[HSE06+D3] CdI2-type germanium disulphide: volume of the conventional unit cell (Z = 1) = 60.11 Å³
[r²SCAN] monoclinic Ag3As2O8 [P21/c]: conventional cell volume (26 atoms) = 352.6 Å³, volume per atom = 13.56 Å³
[PET-OMat-S (machine-learned potential)] Co5Ni [P4/mmm]: unit cell volume (Z = 1) = 65.04 Å³, volume per atom = 10.84 Å³
[r²SCAN] hexagonal WHfN2 [P-6m2]: volume of the unit cell = 43.30 Å³, number of atoms in the cell = 4
[MEAM (force field)] tetragonal CuCo3 [P4/mmm]: cell volume = 45.35 Å³, number of formula units Z = 1
[GGA-PBEsol] monoclinic titanium monoaluminide (TiAl) [P21/m] (remark: doubtful: it relaxed to a cell whose proportions differ from the given one's by over 8%): volume of the conventional unit cell (Z = 2) = 63.08 Å³, volume per atom = 15.77 Å³
[GGA-PBEsol] tetragonal RuNb2 [I4/mcm]: unit cell volume = 202.1 Å³, number of atoms in the cell = 12, volume per atom = 16.84 Å³
[HSE] CaSe2 [C2/c]: unit cell volume (12 atoms) = 312.9 Å³